Task: estimate the r2SCAN result for SrMgP3O2N5 (space group P21/c) (300 K).
Answer: 50% quantile of the κL-weighted phonon frequency distribution for a 100 nm grain size 76 1/cm and 90% quantile of the κL-weighted phonon frequency distribution for a 100 nm grain size 365 1/cm

Q: What does r2SCAN+rVV10 give for a self-trapped hole in Mg2HgZnSe4 (space group I-42m) (remark: no self-trapped carrier was found)?
A: The trapping energy is 0.00 eV.